Computed values

With r2SCAN shifted to the HSE06 gap, we obtain for LiBaGaN2 (lithium barium gallium nitride) (C2/m, no. 12) a calculated absorption onset relative to the band gap of 0.13 eV, a direct optical absorption onset E_onset at 10 μm⁻¹ of 3.42 eV, a direct contribution to the absorption coefficient at 589 nm of 2.1 per μm and a limiting efficiency of a 0.5-micrometre-thick solar cell based on the direct absorption spectrum of 22.4 %. With r2SCAN, we obtain for SrCa2WN4 (strontium calcium tungsten nitride) (Pmn21, no. 31) a high-frequency dielectric constant ε∞ of 4.64, an ionic part of the relative permittivity of 5.23, a refractive index n of 2.16, a n_max − n_min of 0.028, a reflectance R (hν < Eg) of 0.134 and a high-frequency polarizability α∞ of 18.3 Å³ per formula unit. Calculations on Co3Pd5 (P4/mmm) (-3% biaxial strain in the (001) plane) with MEAM (force field) yield an E_strained − E_unstrained of 27.10 meV per atom and an average in-plane stress (tensile positive) of -10.94 GPa. Calculations on ordered CdSiAs0.5P1.5 (C2, no. 5) with r2SCAN+rVV10 yield a calculated E_gap of 1.46 eV. Calculations on the Ti-Zn compound TiZn4 (R-3m, no. 166) with r2SCAN+rVV10 yield a K0 of 105 GPa. With r2SCAN, we obtain for the Y-Sc-Al compound Y2ScAl (P4mm, no. 99) a Sc–Al nearest-neighbor distance of 2.97 Å, an Y–Al nearest-neighbor distance of 3.15 Å and an Y–Sc nearest-neighbor distance of 3.42 Å. With r2SCAN+rVV10, we obtain for I-42d SiO2(101) on P41212 TeO2(101) a minimum distance across the interface d_min of 1.64 Å. Calculations on the Ag-La compound AgLa2 (P4/mmm, no. 123) with HSE06 yield a calculated E_gap of 0.00 eV. Calculations on Ba2ThUS6 (P21/c) with r2SCAN+rVV10 yield an average electron effective mass of 3.40 mₑ. Calculations on the ordered Mg0.25Zn0.75Se (1 1 0) surface (P-43m, no. 215) with r2SCAN yield an E_surf of 0.45 J m⁻². With r2SCAN+rVV10, we obtain for Al1 F4 N1 O1 (P4bm, no. 100) a crystallographic density Dx of 2.90 g/cc, a decomposition energy (negative if stable) of -1 meV per atom and a crystal binding energy relative to isolated atoms of 4.58 eV/atom. With r2SCAN, we obtain for a (10-14) slab of PrPaC2 (praseodymium protactinium carbide) (R-3m, no. 166) an E_surf of 0.92 J m⁻². Calculations on Cl1 Dy1 O3 Ti1 (C2/m, no. 12) with r2SCAN yield an electric field gradient Vzz at Ti of 3.41 ×10²¹ V/m², an asymmetry parameter of the electric field gradient at Ti of 0.71, a magnitude of the Ti quadrupole coupling constant of 20.4 MHz, a highest NQR transition frequency for Ti of 4.14 MHz, an electric field gradient Vzz at Cl of 0.92 ×10²¹ V/m² and an asymmetry parameter of the electric field gradient at Cl of 0.79. With HSE06, we obtain for the La-Pd-Cu-Al compound La2PdCuAl4 (Amm2, no. 38) a heat of formation of -0.67 eV/atom. With PBEsol, we obtain for Li3PtGe2 (lithium platinum germanide) (I41/amd, no. 141) a cell volume per atom of 13.9 Å³/atom. With r2SCAN, we obtain for Zr6AgSb2 (zirconium silver antimonide) (P-62m, no. 189) a bulk resistivity times mean free path along the axis where the product is largest of 48.7 ×10⁻¹⁶ Ω m². Calculations on Ra2Pt3O8 (radium platinum oxide) (C2/m, no. 12) with HSE06 yield a calculated smallest direct gap of 2.45 eV, a bandgap calculated with spin–orbit coupling (SOC) of 2.44 eV and a calculated Eg^dir (with SOC) of 2.54 eV. With r2SCAN, we obtain for IrP2 (P21/c) a magnetic moment of 0.00 μB/atom. Calculations on As2 Ce1 O8 Sr1 (I-4, no. 82) with r2SCAN yield a CB1–CB2 separation of 0.01 eV, an effective mass (holes) of 11 mₑ, a hole DOS effective mass of 19 mₑ, an effective density of states at the valence band edge at 300 K of 2.1e+21 cm^-3 and an energy offset between the first and second valence bands of 0.00 eV. With r2SCAN with HSE06 band edges, we obtain for antisite P on the Al sublattice (P_{Al}) in ordered Ga0.75Al0.25P (P-43m, no. 215) a zero-phonon line (ZPL) for hole capture at q = +1 of 1.17 eV, a relaxation energy for hole capture in charge state +1 of 0.23 eV, an average phonon energy for hole capture in charge state +1 of 36 meV, a Huang–Rhys factor (lower bound) for hole capture in the +1 charge state of 6.3, a classical hole capture barrier (q = +1) of 0.98 eV and a photoluminescence peak energy for radiative recombination of a valence-band hole with the defect in charge state +1 of 0.94 eV. With rev-vdW-DF2, we obtain for a 2D slab of Zr3NbS8 (zirconium niobium sulfide) (R-3m, no. 166) (2L) a cleavage energy of 0.37 J m⁻². Calculations on Ca4Ru6O19 (calcium ruthenium oxide) (I23, no. 197) with r2SCAN yield a Ca-projected mean phonon frequency of 169 cm^-1, a Ru-projected mean phonon frequency of 250 cm^-1 and an O-projected mean phonon frequency of 432 cm^-1. Calculations on B6 Be4 O12 Se1 (I-43m, no. 217) with r2SCAN shifted to the HSE06 gap yield a direct optical absorption onset E_onset at 10 μm⁻¹ of 8.68 eV, a direct contribution to the absorption coefficient at 589 nm of 0.00 per μm and a limiting efficiency of a 0.5-micrometre-thick solar cell based on the direct absorption spectrum of 0.0 %. Calculations on Ba1 F1 La1 S2 (P4/nmm, no. 129) (-0.5% biaxial strain parallel to (100)) with r2SCAN yield a wavenumber of the lowest-lying optical phonon at the Brillouin zone centre (negative if imaginary) of 14.09 cm^-1. Calculations on Sc2NbB6 (scandium niobium boride) (P6/mmm, no. 191) (+5.4% [11-20]/[1-100] shear strain) with LDA yield a DOS near EF (about ±0.2 eV) of 0.191 states/eV per atom. Calculations on the Ir-Au-Zn compound IrAu3Zn6 (P21/m, no. 11) with r2SCAN yield a D(EF) of 0.25 per eV per atom. With r2SCAN with HSE06 band edges, we obtain for cryolite-type sodium hexafluoroscandate (remark: only lower bounds) a Fermi-level limit for hole doping measured upward from the top of the valence band of 1.09 eV and an n-type doping limit below the CBM of 0.81 eV. Calculations on a S-site vacancy (V_{S}) in calcium indium sulfide (Cccm, no. 66) (8k site at (0.25, 0.25, 0.18)) with r2SCAN with HSE06 band edges (remark: further charges may be stable) yield a zero-phonon transition energy for electron capture by the q = +2 defect of 1.63 eV, a dFC (electron capture, initial charge state +2) of 1.26 eV, an avg. phonon energy (e⁻ capture at q = +2) of 11 meV, a Huang–Rhys factor (lower bound) for electron capture in the +2 charge state of 116.2 and a classical barrier for nonradiative electron capture in the +2 charge state of 0.03 eV. Calculations on NbSiO4 (I41/amd) (at 300 K) with r2SCAN yield a cubic anharmonic force as a percentage of the harmonic force at classical thermal displacements of 12, a four-phonon percentage of the total scattering rate of heat-carrying phonons of 5 and a wave-like tunneling share of κL in percent of 2. With PET-OMAD-S (machine-learned potential), we obtain for Al2 Mg2 Si1 (P2/m, no. 10) a heat of formation of 0.05 eV/atom. With HSEsol+SOC, we obtain for C1 Mo2 Si1 (Pmn21, no. 31) a cell volume per atom of 12.4 Å³/atom. With r2SCAN+rVV10, we obtain for Ge2 O7 Sr3 (P21/c, no. 14) a shear modulus G of 36 GPa and a Young's modulus of elasticity of 94 GPa.